Simulation summary

r2SCAN+rVV10 run on tungsten carbide (10-11) grown on SrAgP(0001) finished: minimum distance across the interface d_min = 2.39 Å, interface dipole potential = -0.429 eV
r2SCAN+rVV10 run on titanium(0001) grown on strontium sulfide (100), coincidence cell 2 finished: minimum distance across the interface d_min = 2.55 Å, interface dipole potential = 2.77 eV
r2SCAN+rVV10 run on MnIr(112) grown on antimony trisulfide (101), coincidence cell 2 finished: minimum distance across the interface d_min = 2.20 Å, interface dipole potential = -1.46 eV
r2SCAN+rVV10 run on Ru2B3(10-12) grown on AlGaN2(010) [wurtzite (10-10)] finished: minimum distance across the interface d_min = 1.48 Å, interface dipole potential = 0.741 eV